Compound, Space group, Functional, Result
Al4In2N3P3, P3m1, HISS, volume of the conventional unit cell 199.0 Å³; number of atoms in the cell 12
Zr6CdZn, P4/mmm, PBEsol, volume of the conventional unit cell 168.2 Å³; number of formula units Z 1; volume per atom 21.03 Å³
Sn2Zr3Sc, P-4m2, MS0, volume of the conventional unit cell (6 atoms) 136.9 Å³; volume per atom 22.82 Å³
InCa3P3, Pnma, r2SCAN, volume of the conventional unit cell (Z = 4) 675.6 Å³
Au2In2SnSb, R3m, PBEsol, "volume of the conventional unit cell (hexagonal axes, Z = 3) 437.4 Å³"
MoZr6, R-3, PET-OMat-S (machine-learned potential), "volume of the conventional unit cell (hexagonal axes, Z = 3) 460.6 Å³; volume per atom 21.93 Å³"
MoNbN2, P-3m1, PBE, volume of the conventional unit cell (4 atoms) 41.65 Å³; volume per atom 10.41 Å³
Sr2HfTiO6, I4/m, PBE, volume of the conventional unit cell 262.7 Å³; number of formula units Z 2
VW2N3, P-6m2, r2SCAN, volume of the conventional unit cell (Z = 1) 58.01 Å³; volume per atom 9.668 Å³
Al6P2AsSb3, Pmm2, PET-OMAD-S (machine-learned potential), volume of the conventional unit cell 298.8 Å³; number of atoms in the cell 12
PbZnCs2Cl6, Fm-3m, PBEsol, volume of the conventional unit cell 1163 Å³; number of atoms in the cell 40; volume per atom 29.07 Å³
Au4Ag2Ca, I4/mmm, r2SCAN, volume of the conventional unit cell (14 atoms) 274.0 Å³
cubic Rb2S, -, "PET-OMat (a learned potential that was trained on PBE), at its own relaxed structure and not DFT's", volume of the conventional unit cell 481.1 Å³; number of atoms in the cell 12
Ga2Pt2NiMnTi2, P-4m2, r2SCAN, volume of the conventional unit cell 114.1 Å³; number of atoms in the cell 8; volume per atom 14.26 Å³
Ba2HfPbO6, P4/mmm, PBEsol, volume of the conventional unit cell 149.0 Å³; number of formula units Z 1
PbSi9, I-4m2, GFN1-xTB (tight binding), volume of the conventional unit cell 473.4 Å³; number of atoms in the cell 20
fluorite-type Ga2Au, -, PBE+D4, volume of the conventional unit cell 227.0 Å³; number of atoms in the cell 12
GaN, -, r2SCAN-L, volume of the conventional unit cell (4 atoms) 46.05 Å³
In4PbS3, I4/mmm, PBEsol, volume of the conventional unit cell (Z = 2) 377.2 Å³
Al2In4N5P, P3m1, LDA, volume of the conventional unit cell (Z = 1) 178.3 Å³
HgPb3S2Se2, R3m, r2SCAN+SOC, volume of the conventional unit cell (hexagonal axes) 645.5 Å³; number of formula units Z 3; volume per atom 26.90 Å³
WNbTaC3, I4mm, r2SCAN, volume of the conventional unit cell 131.3 Å³; number of formula units Z 2
ZnSeO3, Pnma, r2SCAN+D4, volume of the conventional unit cell (20 atoms) 226.2 Å³; volume per atom 11.31 Å³
PbZnNa2SeS3, Cm, r2SCAN, volume of the conventional unit cell (16 atoms) 423.8 Å³
cubic LuH2, -, r2SCAN, volume of the conventional unit cell 124.4 Å³; number of atoms in the cell 12; volume per atom 10.37 Å³
SnTiZrHfS8, P2/m, r2SCAN+rVV10, volume of the conventional unit cell 263.5 Å³; number of atoms in the cell 12
Ni6RhZr2, C2/m, PBEsol, volume of the conventional unit cell (Z = 2) 233.5 Å³; volume per atom 12.97 Å³
AgLaO, P4/nmm, r2SCAN, volume of the conventional unit cell 128.3 Å³; number of atoms in the cell 6; volume per atom 21.38 Å³
Sr2PbSn3Se9, C2, MACE-MPA-0 (machine-learned potential), volume of the conventional unit cell (30 atoms) 970.7 Å³
antifluorite Li2S, Fm-3m, PET-MAD-S 1.6+D3(BJ) (machine-learned potential), volume of the conventional unit cell (Z = 4) 178.2 Å³
Ga3AlN3As, Cm, N12, volume of the conventional unit cell 211.9 Å³; number of formula units Z 2
HgY2S4, Fd-3m, r2SCAN, volume of the conventional unit cell (Z = 8) 1432 Å³; volume per atom 25.57 Å³